| Compound | Symmetry | Theory | Result |
|---|---|---|---|
| Y3HfN4 | Cmmm | PBEsol + SOC | ħω_p 4.9 eV; rms electron speed at E_F 0.91 ×10⁶ m/s; logarithmic average phonon frequency ω_log 37 meV; Allen–Dynes root-mean-square phonon frequency ω_2 44 meV; electron-phonon coupling constant λ times mean square phonon energy 620 meV²; phonon energy at which the cumulative electron-phonon coupling λ(ω) reaches half its total 46 meV |
| Y₂Fe₁₇C₃ | #166 | DFT (PBEsol) | plasma frequency of the majority-spin carriers 1.9 eV; N(E_F) for majority spin 0.40 per eV per atom; λ_ep for majority-spin carriers 0.31; λ_tr (majority spin) 0.32; ħω_p (minority spin) 1.1 eV; Fermi-level DOS of minority-spin electrons 0.67 per eV per atom |
| Hf₃AlN | #63 | PBEsol + SOC | plasma energy ħω_p along a 5.5 eV; ħω_p,b 1.9 eV; ω_p (E ∥ c) 3.1 eV |
| Y2PdPt3Al2 | P3m1 | PBEsol + SOC | ħω_p 4.3 eV; rms electron speed at E_F 0.49 ×10⁶ m/s; total DOS at the Fermi level (both spins) 0.53 per eV per atom; λ 0.35; transport EPC parameter 0.38; phonon energy at which the cumulative transport electron-phonon coupling reaches half its total 14 meV |
| V7Si | I4/mmm | DFT (r2SCAN) | plasma energy ħω_p along a 4.0 eV; ω_p (E ∥ c) 3.4 eV |
| BaPt₂Al₅ | #71 | DFT (r2SCAN) | ħω_p 4.7 eV; rms electron speed at E_F 0.78 ×10⁶ m/s; total DOS at the Fermi level (both spins) 0.28 per eV per atom; λ 0.63; transport EPC parameter 0.59; phonon energy at which the cumulative transport electron-phonon coupling reaches half its total 9.1 meV |
| Sc₃S₄ | #12 | DFT (r2SCAN) | ħω_p 3.2 eV; rms electron speed at E_F 0.51 ×10⁶ m/s; logarithmic average phonon frequency ω_log 25 meV; Allen–Dynes root-mean-square phonon frequency ω_2 28 meV; electron-phonon coupling constant λ times mean square phonon energy 210 meV²; phonon energy at which the cumulative electron-phonon coupling λ(ω) reaches half its total 24 meV |
| MgAg₂Cd | #225 | DFT (r2SCAN) | ħω_p 8.7 eV; rms electron speed at E_F 1.44 ×10⁶ m/s; logarithmic average phonon frequency ω_log 9.3 meV; Allen–Dynes root-mean-square phonon frequency ω_2 14 meV; electron-phonon coupling constant λ times mean square phonon energy 56 meV²; phonon energy at which the cumulative electron-phonon coupling λ(ω) reaches half its total 9.4 meV |
| Li₂AgSn | #216 | DFT (r2SCAN) | ħω_p 6.6 eV; rms electron speed at E_F 1.06 ×10⁶ m/s; logarithmic average phonon frequency ω_log 13 meV; Allen–Dynes root-mean-square phonon frequency ω_2 21 meV; electron-phonon coupling constant λ times mean square phonon energy 160 meV²; phonon energy at which the cumulative electron-phonon coupling λ(ω) reaches half its total 14 meV |
| epsilon-hafnium dihydride | #139 | PBEsol + SOC | ħω_p 3.5 eV; rms electron speed at E_F 0.53 ×10⁶ m/s; total DOS at the Fermi level (both spins) 0.14 per eV per atom; λ 0.19; transport EPC parameter 0.20; phonon energy at which the cumulative transport electron-phonon coupling reaches half its total 14 meV |
| TaPt₂ | #63 | PBEsol + SOC | ħω_p 3.9 eV; rms electron speed at E_F 0.50 ×10⁶ m/s; total DOS at the Fermi level (both spins) 0.37 per eV per atom; λ 0.38; transport EPC parameter 0.35; phonon energy at which the cumulative transport electron-phonon coupling reaches half its total 12 meV |
| Ti₄CN | #14 | DFT (r2SCAN) | ħω_p 3.5 eV; rms electron speed at E_F 0.33 ×10⁶ m/s; total DOS at the Fermi level (both spins) 0.53 per eV per atom; λ 0.35; transport EPC parameter 0.36; phonon energy at which the cumulative transport electron-phonon coupling reaches half its total 31 meV |
| CuGeAsTe | #160 | DFT (r2SCAN) | ħω_p 2.6 eV; rms electron speed at E_F 0.51 ×10⁶ m/s; logarithmic average phonon frequency ω_log 11 meV; Allen–Dynes root-mean-square phonon frequency ω_2 16 meV; electron-phonon coupling constant λ times mean square phonon energy 72 meV²; phonon energy at which the cumulative electron-phonon coupling λ(ω) reaches half its total 10 meV |
| YRu₂P₂ | #139 | DFT (r2SCAN) | ħω_p 4.3 eV; rms electron speed at E_F 0.54 ×10⁶ m/s; total DOS at the Fermi level (both spins) 0.38 per eV per atom; λ 0.40; transport EPC parameter 0.36; phonon energy at which the cumulative transport electron-phonon coupling reaches half its total 19 meV |